Computed values

Cs2Ag2F9 (space group C2/m) was studied in r2SCAN meta-GGA, where its conventional cell volume equals 593.1 Å³ and its number of formula units Z equals 2. B1 YSb was studied in GGA-PBEsol, where its conventional cell volume (8 atoms) equals 228.8 Å³ and its volume per atom equals 28.60 Å³. Pb4SSe3 (space group C2/m) was studied in MACE-MPA-0 (machine-learned potential), where its conventional cell volume equals 471.6 Å³, its number of formula units Z equals 2 and its volume per atom equals 29.47 Å³. Fe6CoMnNi2 (space group P4mm, no. 99) was studied in GGA-PBEsol (remark: doubtful), where its conventional cell volume equals 106.9 Å³, its number of atoms in the cell equals 10 and its volume per atom equals 10.69 Å³. Within HSE06 hybrid DFT, SrCuPtGa2 (space group I-4m2, no. 119) is found to have a conventional cell volume of 200.5 Å³, a number of atoms in the cell of 10 and a volume per atom of 20.05 Å³. 2H delafossite CuGaO2 was studied in GGA-PBEsol, where its conventional cell volume equals 87.21 Å³ and its number of atoms in the cell equals 8. La2Au2GeSn (space group P3m1, no. 156) was studied in rSCAN, where its conventional cell volume equals 151.3 Å³ and its number of atoms in the cell equals 6. Within GGA-PBEsol, TiTa2Nb2C4 (space group Cm, no. 8) is found to have a conventional cell volume of 214.7 Å³ and a number of formula units Z of 2. Within r2SCAN meta-GGA, Sb2Se2S (space group R-3m, no. 166) is found to have a conventional cell volume (hexagonal axes, Z = 3) of 408.4 Å³. Within PET-OMAD-S+D3(BJ) (machine-learned potential), wurtzite MgSe (space group P63mc) is found to have a conventional cell volume (4 atoms) of 101.2 Å³. Mg2RuCu (space group P4/mmm, no. 123) was studied in HSE06 hybrid DFT, where its conventional cell volume (4 atoms) equals 59.69 Å³. Within r2SCAN+U, CoMnTi2O6 (space group P1, no. 1) is found to have a conventional cell volume (20 atoms) of 213.0 Å³. Cu was studied in r2SCAN meta-GGA, where its conventional cell volume (4 atoms) equals 45.69 Å³ and its volume per atom equals 11.42 Å³. HfB2O5 (space group P21/c) was studied in GGA-PBEsol, where its conventional cell volume equals 270.7 Å³ and its number of atoms in the cell equals 32. Within PET-OMAD-S (machine-learned potential), GeSiC (space group P3m1, no. 156) is found to have a conventional cell volume of 82.96 Å³ and a number of formula units Z of 2. Within PET-OMAD-S (machine-learned potential), NbTa2Mo (space group F-43m, no. 216) is found to have a conventional cell volume of 270.8 Å³ and a number of formula units Z of 4.